Calculated properties

Task: estimate the DFT (PBEsol) result for LaRh2B2C [I4/mmm].
Answer: resistivity from phonons at 300 K (in the basal plane) 15.01 μΩ cm, resistivity from phonons at 300 K (along c) 23.18 μΩ cm, electron-phonon coupling constant λ 0.386 and electrons' mean free path at 300 K 8.858 nm

Task: estimate the DFT (PBEsol) result for rocksalt titanium carbide [Fm-3m] (+1.6% isotropic strain within the (001) plane).
Answer: resistivity from phonons at 300 K (in the basal plane) 14.28 μΩ cm, resistivity from phonons at 300 K (along c) 13.34 μΩ cm, electron-phonon coupling constant λ 0.209 and electrons' mean free path at 300 K 19.75 nm
In the lab, unstrained TiC (Fm-3m) shows a resistivity of 68.2 μΩ cm (298 K, 100% dense). In the lab, unstrained TiC (cubic (A1), Fm-3m) shows a resistivity of 68 μΩ cm.

Task: estimate the DFT (PBEsol) result for B1 yttrium monosulfide (+1.6% isotropic strain within the (001) plane) (remark: doubtful).
Answer: resistivity from phonons at 300 K (in the basal plane) 25.36 μΩ cm, resistivity from phonons at 300 K (along c) 20.78 μΩ cm and electron-phonon coupling constant λ 0.693

Q: What does DFT (PBEsol) give for NiAs-type PtSn [P63/mmc] (-3.6% biaxial strain in the (0001) plane, other dimensions held)?
A: The resistivity from phonons at 300 K (in the basal plane) is 6.394 μΩ cm, the resistivity from phonons at 300 K (along c) is 12.63 μΩ cm, the electron-phonon coupling constant λ is 0.356 and the electrons' mean free path at 300 K is 13.97 nm.

Q: What does DFT (PBEsol) give for 1T-lithium titanium disulfide?
A: The resistivity from phonons at 300 K (in the basal plane) is 58.64 μΩ cm, the resistivity from phonons at 300 K (along c) is 209.7 μΩ cm, the electron-phonon coupling constant λ is 0.698 and the electrons' mean free path at 300 K is 1.986 nm.

Task: estimate the DFT (PBEsol) result for body-centered cubic rubidium (-0.8% isotropic strain within the (001) plane) (remark: doubtful: the k-mesh, or the interpolation on it, may be too coarse).
Answer: resistivity from phonons at 300 K (in the basal plane) 14.46 μΩ cm, resistivity from phonons at 300 K (along c) 13.82 μΩ cm, electron-phonon coupling constant λ 0.170 and electrons' mean free path at 300 K 18.41 nm
As measured, unstrained Rb (Im-3m) has a resistivity of 12.84 μΩ cm (293.15 K) and a resistivity of 12.5 μΩ cm (DC).

Q: What does r2SCAN meta-GGA give for VZrC2 [P-6m2] (cell parameters taken from VTaC2)?
A: The resistivity from phonons at 300 K (in the basal plane) is 43.47 μΩ cm, the resistivity from phonons at 300 K (along c) is 8.692 μΩ cm, the electron-phonon coupling constant λ is 0.313 and the electrons' mean free path at 300 K is 8.849 nm.

Task: estimate the DFT (PBEsol) result for Zr2CN [R-3m].
Answer: resistivity from phonons at 300 K (in the basal plane) 11.77 μΩ cm, resistivity from phonons at 300 K (along c) 11.70 μΩ cm, electron-phonon coupling constant λ 0.448 and electrons' mean free path at 300 K 9.289 nm